Computed values

Au1 Ba1 Sc1 Te3 [Pnma, #62] by r2SCAN+rVV10 => zz component of the Ba electric-field-gradient tensor in its principal axis system 3.90 ×10²¹ V/m², barium electric field gradient (EFG) asymmetry parameter 0.04, abs(CQ) for Ba 22.3 MHz, highest ν_NQR(Ba) 11.1 MHz, zz component of the Sc electric-field-gradient tensor in its principal axis system -1.61 ×10²¹ V/m², scandium electric field gradient (EFG) asymmetry parameter 0.29
Ca3 Cl12 Tl5 [P-62m, #189] by r2SCAN+rVV10 => zz component of the Ca electric-field-gradient tensor in its principal axis system -0.98 ×10²¹ V/m², calcium electric field gradient (EFG) asymmetry parameter 0.82, abs(CQ) for Ca 0.963 MHz, highest ν_NQR(Ca) 0.192 MHz
In1 Ti3 Zn1 [C2/m, #12] by DFT (r2SCAN) => zz component of the Zn electric-field-gradient tensor in its principal axis system -2.06 ×10²¹ V/m², zinc electric field gradient (EFG) asymmetry parameter 0.73, abs(CQ) for Zn 6.08 MHz, highest ν_NQR(Zn) 1.68 MHz, zz component of the In electric-field-gradient tensor in its principal axis system 7.61 ×10²¹ V/m², indium electric field gradient (EFG) asymmetry parameter 0.18
AgPdTe [P4/nmm] by DFT (r2SCAN) => zz component of the Te electric-field-gradient tensor in its principal axis system -12.4 ×10²¹ V/m², tellurium electric field gradient (EFG) asymmetry parameter 0.00
Co1 F1 O4 S1 [P-1, #2] by r2SCAN+U => zz component of the S electric-field-gradient tensor in its principal axis system 1.37 ×10²¹ V/m², sulfur electric field gradient (EFG) asymmetry parameter 0.49, abs(CQ) for S 2.30 MHz, highest ν_NQR(S) 1.19 MHz, zz component of the F electric-field-gradient tensor in its principal axis system 12.9 ×10²¹ V/m², fluorine electric field gradient (EFG) asymmetry parameter 0.50
Mn1 Pt6 Sc5 [Immm, #71] by DFT (r2SCAN) => zz component of the Mn electric-field-gradient tensor in its principal axis system 0.23 ×10²¹ V/m², manganese electric field gradient (EFG) asymmetry parameter 0.74, abs(CQ) for Mn 1.84 MHz, highest ν_NQR(Mn) 0.509 MHz
Na2Sn(CO3)(SO4) [P21/m] by DFT (r2SCAN) => zz component of the C electric-field-gradient tensor in its principal axis system 3.01 ×10²¹ V/m², carbon electric field gradient (EFG) asymmetry parameter 0.42, zz component of the S electric-field-gradient tensor in its principal axis system -1.32 ×10²¹ V/m², sulfur electric field gradient (EFG) asymmetry parameter 0.01, abs(CQ) for S 2.22 MHz, highest ν_NQR(S) 1.11 MHz
As2 Ba1 Ir1 [Cmcm, #63] by DFT (r2SCAN) => zz component of the Ba electric-field-gradient tensor in its principal axis system 1.54 ×10²¹ V/m², barium electric field gradient (EFG) asymmetry parameter 0.55, abs(CQ) for Ba 8.77 MHz, highest ν_NQR(Ba) 4.60 MHz
Au1 Nb1 S2 [P63/mmc, #194] by DFT (r2SCAN) => zz component of the Nb electric-field-gradient tensor in its principal axis system -5.96 ×10²¹ V/m², niobium electric field gradient (EFG) asymmetry parameter 0.00, abs(CQ) for Nb 46.1 MHz, highest ν_NQR(Nb) 7.68 MHz, zz component of the S electric-field-gradient tensor in its principal axis system 5.38 ×10²¹ V/m², sulfur electric field gradient (EFG) asymmetry parameter 0.00
Ca1 Ga3 Mn1 [I-4m2, #119] by DFT (r2SCAN) => zz component of the Ca electric-field-gradient tensor in its principal axis system 0.71 ×10²¹ V/m², calcium electric field gradient (EFG) asymmetry parameter 0.00, abs(CQ) for Ca 0.704 MHz, highest ν_NQR(Ca) 0.151 MHz, zz component of the Mn electric-field-gradient tensor in its principal axis system -3.03 ×10²¹ V/m², manganese electric field gradient (EFG) asymmetry parameter 0.00
Ir3 Mg2 Zn6 [C2/m, #12] by DFT (r2SCAN) => zz component of the Mg electric-field-gradient tensor in its principal axis system -1.38 ×10²¹ V/m², magnesium electric field gradient (EFG) asymmetry parameter 0.27, abs(CQ) for Mg 6.62 MHz, highest ν_NQR(Mg) 1.96 MHz
Au2 Cu1 Hf1 Sc2 Zn3 [Amm2, #38] by DFT (r2SCAN) => zz component of the Cu electric-field-gradient tensor in its principal axis system 1.11 ×10²¹ V/m², copper electric field gradient (EFG) asymmetry parameter 0.93, abs(CQ) for Cu 5.89 MHz, highest ν_NQR(Cu) 3.35 MHz